kagome Fe₃Sn₂ (R3̄m) by r²SCAN -> modulus of the Fe atomic spin moment with SO coupling 2.60 μB, total ms (with SOC) 7.20 μB per formula unit
Cr₂Rh₉Pt (P1̄) by r²SCAN -> modulus of the Cr atomic spin moment with SO coupling 2.68 μB
CrIrBe4 (F-43m) by r²SCAN -> modulus of the Cr atomic spin moment with SO coupling 2.75 μB, modulus of the Ir atomic spin moment with SO coupling 0.18 μB, total ms (with SOC) 3.00 μB per formula unit
KOsONBr5 (P-1) by r2SCAN+rVV10 -> modulus of the Os atomic spin moment with SO coupling 0.33 μB
CoRuIr₆ (P4/mmm) by r²SCAN -> modulus of the Co atomic spin moment with SO coupling 2.00 μB
CsLiPuBr₆ (P3̄1c) by r2SCAN+rVV10 -> modulus of the Pu atomic spin moment with SO coupling 3.81 μB, total ms (with SOC) 3.86 μB per formula unit
Rh₂Pt₉Zn (P4/mmm) by r²SCAN -> modulus of the Rh atomic spin moment with SO coupling 0.00 μB
Hf₂CoSi₂ (P4/mbm) by r²SCAN -> modulus of the Co atomic spin moment with SO coupling 0.76 μB
LaAmBr₄ (C2/c) by r2SCAN+rVV10 -> modulus of the Am atomic spin moment with SO coupling 6.51 μB
LiBa2UTe5 (Cmc21) by r2SCAN+rVV10 -> modulus of the U atomic spin moment with SO coupling 1.63 μB
MnPt₈ (I4/mmm) by r²SCAN -> modulus of the Mn atomic spin moment with SO coupling 4.03 μB, modulus of the Pt atomic spin moment with SO coupling 0.13 μB, total ms (with SOC) 5.07 μB per formula unit
YNiIrGe2 (I-4m2) by r²SCAN -> modulus of the Ni atomic spin moment with SO coupling 0.46 μB, modulus of the Ir atomic spin moment with SO coupling 0.16 μB
Na₂LiNpBr₆ (R3) by r2SCAN+U -> modulus of the Np atomic spin moment with SO coupling 3.64 μB, total ms (with SOC) 3.88 μB per formula unit
Ra₃Y₂Cu₂PtO₁₀ (C2/m) by r2SCAN+U -> modulus of the Cu atomic spin moment with SO coupling 0.63 μB
K2LaCeTe4 (P2/m) by r2SCAN+rVV10 -> modulus of the Ce atomic spin moment with SO coupling 1.04 μB
Ba₂CdNpS₅ (Cmc2₁) by r2SCAN+rVV10 -> modulus of the Np atomic spin moment with SO coupling 2.76 μB, total ms (with SOC) 2.86 μB per formula unit